Computed values

Ti2AlN [P63/mmc] by r2SCAN meta-GGA -> unit cell volume 104.5 Å³, number of atoms in the cell 8, volume per atom 13.06 Å³
cubic Laves phase SrPt$_2$ by r2SCAN meta-GGA -> unit cell volume (24 atoms) 478.3 Å³
TiTaSb3S4 [P1] by r2SCAN+D4 -> unit cell volume 870.1 Å³, number of formula units Z 4
Mg-Sc-Hg compound Mg₂ScHg [I4/mmm] by DFT (PBEsol) -> unit cell volume (Z = 4) 337.1 Å³, volume per atom 21.07 Å³
PuSi$_3$ [Pm$\bar{3}$m] by HISS (remark: not the ground state) -> unit cell volume 66.75 Å³, number of formula units Z 1
C$_{12}$H$_{12}$N$_2$Te$_2$ [P$\bar{1}$] by DFT-LDA -> unit cell volume (Z = 1) 294.0 Å³
SrAgPtSi$_2$ [I$\bar{4}$m2] by r2SCAN+SOC -> unit cell volume 190.8 Å³, number of formula units Z 2, volume per atom 19.08 Å³
cadmium cyanamide [I$\bar{4}$m2] by DFT (PBEsol) -> unit cell volume (8 atoms) 133.2 Å³
Na2TeO [P31m] by DFT (PBE) -> unit cell volume 289.2 Å³, number of formula units Z 3, volume per atom 24.10 Å³
Nb$_3$Mn [Fm$\bar{3}$m] by r2SCAN meta-GGA -> unit cell volume 267.4 Å³, number of formula units Z 4
HfW$_4$C$_5$ [P$\bar{6}$m2] by DFT (PBEsol) -> unit cell volume 107.0 Å³, number of formula units Z 1, volume per atom 10.70 Å³
AGSe [Ama2] by MACE-MPA-0 (machine-learned potential) -> unit cell volume 837.2 Å³, number of formula units Z 8
LuIn$_2$GaO$_6$ [R3] by MACE-MPA-0 (machine-learned potential) -> unit cell volume (hexagonal axes, Z = 3) 373.4 Å³
platinum diarsenide [Pa$\bar{3}$] by RPBE -> unit cell volume 226.4 Å³, number of atoms in the cell 12
half-Heusler ScNiSb [F-43m] by PET-OMAD-S (machine-learned potential) -> unit cell volume 219.9 Å³, number of formula units Z 4, volume per atom 18.32 Å³
ZrV$_2$O$_5$ [Cmcm] by r2SCAN+U+rVV10 -> unit cell volume (32 atoms) 393.0 Å³